First-principles data

According to DFT (PBEsol), Bi2InCuCs2 (Ibam) has a unit cell volume (Z = 4) of 856.1 Å³ and a volume per atom of 35.67 Å³.

At the r²SCAN+D3(BJ)-ATM level, Sc2La4O9 (P-3m1) shows a unit cell volume of 218.3 Å³ and a number of formula units Z of 1.

At the PET-MAD-S 1.6 (machine-learned potential) level, ZnCd5Se3TeS2 (Pm) shows a unit cell volume (Z = 1) of 329.3 Å³.

At the r2SCAN meta-GGA level, Co2NiPt3 (P21/m) shows a unit cell volume (12 atoms) of 159.6 Å³.

At the r2SCAN meta-GGA level, Na5RbO3 (I-4m2) shows a unit cell volume of 667.1 Å³ and a number of formula units Z of 4.

According to DFT (PBEsol), GaZn2Hf (P4/mmm) has a unit cell volume (4 atoms) of 62.88 Å³.

At the DFT (PBEsol) level, Ru4WTa (Cmmm) shows a unit cell volume of 179.2 Å³, a number of atoms in the cell of 12 and a volume per atom of 14.93 Å³.

At the DFT (PBEsol) level, Sn2Ge3Se5 (R-3m) shows a volume of the unit cell (hexagonal axes) of 700.8 Å³, a number of formula units Z of 3 and a volume per atom of 23.36 Å³.